DFT results

With r2SCAN + spin-orbit coupling, we obtain for conduction electrons in LiSbF₄ (#198) a highest power factor over relaxation time (300 K) of 16 ×10¹⁰ W/(m K² s), a highest power factor over relaxation time (600 K) of 18 ×10¹⁰ W/(m K² s) and a highest power factor over relaxation time (900 K) of 16 ×10¹⁰ W/(m K² s).

Calculations on Pd₄Au (#71) (+0.5% biaxial strain in the (010) plane) with PET-OMAD-S (machine-learned potential) yield a lowest optical phonon at the zone centre (negative if imaginary) of 66.99 cm⁻¹.

With r2SCAN+U, we obtain for Cu8Al15VO32 (C2/m) a shear modulus of 92 GPa and a Young's modulus of 239 GPa.

With r2SCAN with HSE06 band edges, we obtain for a Ca vacancy in SrCaNF (#160) a transition level above valence band (-1/-2) of 1.30 eV and a transition level below conduction band (-1/-2) of 1.55 eV.

With r2SCAN+rVV10, we obtain for C₆H₈N₂O (#14) a nearest neighbours (H–O) of 0.99 Å, a nearest neighbours (H–N) of 1.02 Å, a nearest neighbours (C–H) of 1.08 Å and a nearest neighbours (C–N) of 1.34 Å.

With r2SCAN, we obtain for MoCo₂Ni (#139) a shear modulus of 84.3 GPa, a Young's modulus of 224 GPa, a Poisson ratio of 0.33, a density of 9.40 g/cm³, a hydrostatic bulk modulus of 222 GPa and a universal anisotropy index of 4.3.

Calculations on Lu₃CuO₆ (#2) (+1% uniaxial strain along [100]) with PBEsol yield an energy relative to the unstrained cell of 0.630 meV/atom and a uniaxial stress, positive in tension of 1.665 GPa.

Calculations on Y₃AuC (#62) with r2SCAN yield a mean Bader basin volume (Y) of 16.9 Å³, a mean Bader basin volume (Au) of 41.7 Å³ and a mean Bader basin volume (C) of 20.6 Å³.

Calculations on AgGaP2S6 (C2) with r2SCAN+rVV10 yield a density of 3.49 g/cm³, an energy above competing phases of 18 meV/atom and a cohesive energy of 3.57 eV/atom.

Calculations on MnCuAuGa (#216) with r2SCAN yield a states at Fermi level with spin-orbit coupling of 0.33 per eV per atom.

With r2SCAN+rVV10, we obtain for a-Sn₁₆.₄Ga₇.₇In₇.₇W₃.₁O₆₅.₂ (remark: a learned potential made the glass) a harmonic heat capacity (100 K) of 0.161 J/(g K), a harmonic heat capacity (150 K) of 0.238 J/(g K), a harmonic heat capacity (200 K) of 0.298 J/(g K), a harmonic heat capacity (250 K) of 0.344 J/(g K), a harmonic heat capacity (300 K) of 0.377 J/(g K) and a harmonic heat capacity (400 K) of 0.421 J/(g K).

With HSEsol, we obtain for KEuGeS₄ (#4) a computed band gap of 1.0 eV. Experimentally, KEuGeS4 (P21) has a band gap of 1.71 eV (monoclinic).

With r2SCAN+rVV10, we obtain for C₂₆H₃₀N₄S₄ (#2) an electrons per atom (filled shells, C 2p) of 2.8, a band centre from the valence band top (filled shells, C 2p) of -5.11 eV, an electrons per atom (filled shells, H 1s) of 0.7, a band centre from the valence band top (filled shells, H 1s) of -5.22 eV, an electrons per atom (filled shells, N 2p) of 3.5 and a band centre from the valence band top (filled shells, N 2p) of -4.02 eV.

Calculations on Zr₆Ru₅Pt (#71) with r2SCAN yield a computed band gap of 0.0 eV.

With r2SCAN + spin-orbit coupling, we obtain for antiperovskite Mn₃AgN (#221) an orbital moments (spins along a, Ag) of 0.022 μB.

With mBJ, we obtain for ordered Ga₀.₅Al₀.₅Sb (#160) a computed excess of the least direct gap over the band gap in mBJ of 0.00 eV.

With r2SCAN, we obtain for MoRh₆In (#123) a permittivity at 633 nm (ε1) of -2.3 and a permittivity at 633 nm (ε2) of 56.

With HSE03+SOC, we obtain for La₃Pd₂Ge₂ (#71) a volume of 26 Å³/atom.

Calculations on Ti2TaBi (P4/mmm) with r2SCAN yield a lowest optical phonon at the zone centre (negative if imaginary) of 102.1 cm⁻¹.

With r2SCAN, we obtain for Bi2MoO6 (Cmce) a net moment of 0.0 μB/atom.

Calculations on C₁₄H₁₈N₁₂O₈Zn (#2) with r2SCAN+rVV10 yield an energy above hull of 236 meV/atom, a cohesive energy of 4.71 eV/atom and a density of 1.78 g/cm³.

Calculations on Y₃ZrCr₆Mn₂Al₆C₆ (#8) with r2SCAN yield a density of 5.17 g/cm³, an energy above competing phases of 19 meV/atom, a cohesive energy of 5.07 eV/atom and a states at Fermi level of 0.38 per eV per atom.

With r2SCAN, we obtain for BaIn₅ (#191) a volume of 30 Å³/atom.

Calculations on ScMgPdCu (F-43m) with r2SCAN yield a bulk modulus of 99 GPa.